A substitutional Mn impurity at the Zn site (Mn_Zn) in stannite-type Cu2ZnSiTe4 was studied in r2SCAN+rVV10 with HSE06 band edges, where its no. of unpaired e⁻ (charge 0) equals 5. Within r2SCAN+rVV10 with HSE06 band edges, a substitutional O impurity at the Cl site (O_Cl) in C3H4BN2Cl3 (P-1) (atomic position 2i: 0.26, 0.25, 0.94) is found to have a no. of unpaired e⁻ (charge +1) of 0.00, a no. of unpaired e⁻ (charge 0) of 1 and a no. of unpaired e⁻ (charge -1) of 0.00. Within r2SCAN with HSE06 band edges, Cl on O's site in CaAl2O4 (P21/m) (site 2e at 0.04 0.25 0.7) (remark: further charges may be stable) is found to have a no. of unpaired e⁻ (charge +1) of 0.00 and a no. of unpaired e⁻ (charge 0) of 1. Within r2SCAN+rVV10 with HSE06 band edges, the Si self-interstitial (Si_i) in ZnSiSb2 (I-42d) is found to have a no. of unpaired e⁻ (charge +2) of 0.00, a no. of unpaired e⁻ (charge +1) of 1, a no. of unpaired e⁻ (charge 0) of 0.00, a no. of unpaired e⁻ (charge -1) of 1 and a no. of unpaired e⁻ (charge -2) of 0.00. A substitutional Mn impurity at the Zn site (Mn_Zn) in Zn4V2O9 (P2_1) (Wyckoff position 2a (0.28, 0.7, 0.39)) was studied in r2SCAN with HSE06 band edges, where its no. of unpaired e⁻ (charge +4) equals 1, its no. of unpaired e⁻ (charge +3) equals 2, its no. of unpaired e⁻ (charge +2) equals 3, its no. of unpaired e⁻ (charge +1) equals 4 and its no. of unpaired e⁻ (charge 0) equals 5. A substitutional Li impurity at the Cd site (Li_Cd) in MgCdTe2 (P-4m2) was studied in r2SCAN+rVV10 with HSE06 band edges (remark: further charges may be stable), where its no. of unpaired e⁻ (charge 0) equals 1 and its no. of unpaired e⁻ (charge -1) equals 0.00. A C vacancy (V_C) in LiB13C2 (Imma) was studied in r2SCAN with HSE06 band edges, where its no. of unpaired e⁻ (charge +2) equals 0.00, its no. of unpaired e⁻ (charge +1) equals 1, its no. of unpaired e⁻ (charge 0) equals 0.00, its no. of unpaired e⁻ (charge -1) equals 1 and its no. of unpaired e⁻ (charge -2) equals 0.00. Within r2SCAN with HSE06 band edges, substitutional Ga (Ga_Si) in c-Si is found to have a no. of unpaired e⁻ (charge 0) of 1 and a no. of unpaired e⁻ (charge -1) of 0.00. Within r2SCAN with HSE06 band edges, an Ag vacancy (V_Ag) in Ag2Al2TeS3 (C2) (remark: further charges may be stable) is found to have a no. of unpaired e⁻ (charge 0) of 1 and a no. of unpaired e⁻ (charge -1) of 0.00. Within r2SCAN with HSE06 band edges, a P vacancy (V_P) in CuAu-ordered Ga2AsP (remark: further charges may be stable) is found to have a no. of unpaired e⁻ (charge +3) of 0.00, a no. of unpaired e⁻ (charge +1) of 0.00, a no. of unpaired e⁻ (charge -1) of 0.00, a no. of unpaired e⁻ (charge -2) of 1 and a no. of unpaired e⁻ (charge -3) of 0.00. A substitutional Mg impurity at the In site (Mg_In) in In2TeO6 (P321) (Wyckoff position 3f (0.71, 0, 0.5)) was studied in r2SCAN with HSE06 band edges (remark: further charges may be stable), where its no. of unpaired e⁻ (charge 0) equals 1 and its no. of unpaired e⁻ (charge -1) equals 0.00. Within r2SCAN with HSE06 band edges, a substitutional Al impurity at the Mg site (Al_Mg) in alpha-MgSO4 (remark: further charges may be stable) is found to have a no. of unpaired e⁻ (charge +1) of 0.00 and a no. of unpaired e⁻ (charge 0) of 1. A substitutional As impurity at the Si site (As_Si) in beta-SiB3 (atomic position 8i: 0.23, 0.25, 0.56) was studied in r2SCAN with HSE06 band edges, where its no. of unpaired e⁻ (charge +1) equals 0.00 and its no. of unpaired e⁻ (charge 0) equals 1. A Mo-on-Y antisite defect (Mo_Y) in Y2Mo3O12 (P-42_1m) was studied in r2SCAN with HSE06 band edges, where its no. of unpaired e⁻ (charge +3) equals 0.00, its no. of unpaired e⁻ (charge +2) equals 1, its no. of unpaired e⁻ (charge +1) equals 2 and its no. of unpaired e⁻ (charge 0) equals 3.